Computed values

[r²SCAN] CuPS3 in P42/mnm: number of electrons in occupied 3d states per Cu atom = 9.7, normalized first moment of the occupied Cu 3d projected density of states about the VBM = -1.76 eV, number of electrons in occupied 3p states per P atom = 2.8, number of electrons in occupied 3p states per S atom = 4.5, normalized first moment of the occupied S 3p projected density of states about the VBM = -3.81 eV
[r2SCAN+rVV10] Sr6Bi2AsSe in P21/c: number of electrons in occupied 6s states per Bi atom = 1.8, centre of gravity of the occupied Bi 6s states with respect to the Fermi energy = -10.76 eV, number of electrons in occupied 6p states per Bi atom = 4.9, centre of gravity of the occupied Bi 6p states with respect to the Fermi energy = -2.15 eV, number of electrons in occupied 4s states per As atom = 1.8, centre of gravity of the occupied As 4s states with respect to the Fermi energy = -10.38 eV
[r2SCAN+rVV10] SrCaRhSi in R3m, rhombohedral: number of electrons in occupied 4d states per Rh atom = 8.7, centre of gravity of the occupied Rh 4d states with respect to the Fermi energy = -2.71 eV, number of electrons in occupied 3p states per Si atom = 3.3, centre of gravity of the occupied Si 3p states with respect to the Fermi energy = -2.88 eV
[r²SCAN] Bi4Pd6O19 in I23, cubic: number of electrons in occupied 2p states per O atom = 4.8, centre of gravity of the occupied O 2p states with respect to the Fermi energy = -3.11 eV
[r²SCAN] LaCuAl in P-62m, hexagonal: number of electrons in occupied 5d states per La atom = 2.4, centre of gravity of the occupied La 5d states with respect to the Fermi energy = -2.17 eV, number of electrons in occupied 4f states per La atom = 0.2, centre of gravity of the occupied La 4f states with respect to the Fermi energy = -1.56 eV, number of electrons in occupied 3d states per Cu atom = 9.6, centre of gravity of the occupied Cu 3d states with respect to the Fermi energy = -3.45 eV
[r2SCAN+rVV10] Pb2Hf3S8 in C2/m: number of electrons in occupied 6s states per Pb atom = 1.9, normalized first moment of the occupied Pb 6s projected density of states about the VBM = -6.81 eV, number of electrons in occupied 6p states per Pb atom = 1.4, number of electrons in occupied 5d states per Hf atom = 2.6, number of electrons in occupied 3p states per S atom = 4.7, normalized first moment of the occupied S 3p projected density of states about the VBM = -2.46 eV
[r²SCAN] NbV2Ga in P4/mmm: number of electrons in occupied 4d states per Nb atom = 4.4, centre of gravity of the occupied Nb 4d states with respect to the Fermi energy = -2.20 eV, number of electrons in occupied 3d states per V atom = 3.9, centre of gravity of the occupied V 3d states with respect to the Fermi energy = -1.75 eV, number of electrons in occupied 4s states per Ga atom = 1.1, centre of gravity of the occupied Ga 4s states with respect to the Fermi energy = -7.22 eV
[r²SCAN] ordered Hf0.5Ti0.5Pt3 in P4/mmm, tetragonal: number of electrons in occupied 5d states per Hf atom = 2.9, centre of gravity of the occupied Hf 5d states with respect to the Fermi energy = -4.52 eV, number of electrons in occupied 3d states per Ti atom = 2.7, centre of gravity of the occupied Ti 3d states with respect to the Fermi energy = -3.63 eV, number of electrons in occupied 5d states per Pt atom = 8.9, centre of gravity of the occupied Pt 5d states with respect to the Fermi energy = -4.24 eV
[r²SCAN] UCoAs2 in P4/nmm, tetragonal: number of electrons in occupied 6d states per U atom = 2.9, number of electrons in occupied 5f states per U atom = 2.9, centre of gravity of the occupied U 5f states with respect to the Fermi energy = -1.02 eV, number of electrons in occupied 3d states per Co atom = 7.8, centre of gravity of the occupied Co 3d states with respect to the Fermi energy = -2.25 eV, number of electrons in occupied 4s states per As atom = 1.5
[r²SCAN] Zr4Rh in I4/m, tetragonal: number of electrons in occupied 4d states per Zr atom = 3.1, centre of gravity of the occupied Zr 4d states with respect to the Fermi energy = -1.64 eV, number of electrons in occupied 4d states per Rh atom = 8.3, centre of gravity of the occupied Rh 4d states with respect to the Fermi energy = -3.12 eV
[r²SCAN] CsBe2(BO3)F2 in R32, rhombohedral: number of electrons in occupied 5p states per Cs atom = 5.9, normalized first moment of the occupied Cs 5p projected density of states about the VBM = -5.06 eV, number of electrons in occupied 2p states per B atom = 1.1, normalized first moment of the occupied B 2p projected density of states about the VBM = -3.95 eV, number of electrons in occupied 2p states per O atom = 5.0, normalized first moment of the occupied O 2p projected density of states about the VBM = -2.58 eV
[r²SCAN] ScHfPd4Ga2 in P-6m2: number of electrons in occupied 3d states per Sc atom = 1.6, centre of gravity of the occupied Sc 3d states with respect to the Fermi energy = -2.19 eV, number of electrons in occupied 5d states per Hf atom = 2.7, centre of gravity of the occupied Hf 5d states with respect to the Fermi energy = -2.72 eV, number of electrons in occupied 4d states per Pd atom = 9.2, centre of gravity of the occupied Pd 4d states with respect to the Fermi energy = -3.69 eV